Calculated properties

PBE predicts that iron telluride (Fm-3m) (remark: not the ground state) has a total spin moment per formula unit of 2.57 μB.

PBE predicts that WNiCa2O6 (P21/c) has a total spin moment of 0.00 μB/formula unit.

r2SCAN+U gives VMg4O5 (C2/m) a total spin moment per formula unit of 0.00 μB.

r2SCAN+U gives PuBa2NaO6 (Fm-3m) a net magnetic moment of 0.00 μB per formula unit.

r2SCAN+rVV10 gives Cu3YTe3 (R-3) a total spin moment of 0.00 μB/formula unit.

r²SCAN gives Ba2PtNi (R3m) a total spin moment of 0.15 μB per formula unit.

r²SCAN gives zircon-type ScVO4 (I41/amd) a total magnetic moment per formula unit of 0.00 μB.

r2SCAN+U gives Cs16Li16Co7BO32 (P1) (remark: the magnetic order is undecided) a magnetic moment of 6.00 μB per formula unit.

r²SCAN gives Zr3C2 (Fddd) a magnetic moment of 0.00 μB per formula unit.

r²SCAN predicts that CuCaSr (Pnma) has a total magnetic moment of 0.00 μB/formula unit.

r²SCAN predicts that PtRh3Ni4 (C222) has a total magnetic moment of 6.6 μB/formula unit.

r2SCAN+D4 gives Ge5S6 (C2/m) a total magnetic moment of 0.00 μB per formula unit.

r²SCAN predicts that HgGeS (P21/m) has a magnetic moment of 0.00 μB/formula unit.

r2SCAN+rVV10 gives C6H8MnN2O4S (Cmcm) a total magnetic moment of 0.00 μB/formula unit.

r²SCAN predicts that RuGaH6 (R-3) (remark: another spin order may be lower) has a net moment of 1.00 μB/formula unit.

LDA gives CdCoFeCr (F-43m) (remark: another spin order may be lower) a total spin moment per formula unit of 6.85 μB.

PBEsol gives YGe2 (Cmmm) a total spin moment per formula unit of 0.00 μB.

r2SCAN+U+rVV10 predicts that ZrFeBr6 (C2/c) has a total spin moment of 0.00 μB/formula unit.

r²SCAN predicts that PdHf2 (I4/mmm) has a total spin moment of 0.00 μB per formula unit.

r2SCAN+rVV10 predicts that NiRh2Sb3 (Pnma) has a magnetic moment of 0.00 μB/formula unit.

r2SCAN+rVV10 predicts that Bi2CsClF6 (R-3m) has a total spin moment of 0.00 μB per formula unit.

HSE06 gives NiSr2O3 (Immm) a magnetic moment of 0.00 μB/formula unit.

r2SCAN+rVV10 predicts that Ag3Rb3Sb2 (R-3m) has a magnetic moment per formula unit of 0.00 μB.

r²SCAN predicts that BiAgF4 (I41/amd) has a M_tot of 0.00 μB per formula unit.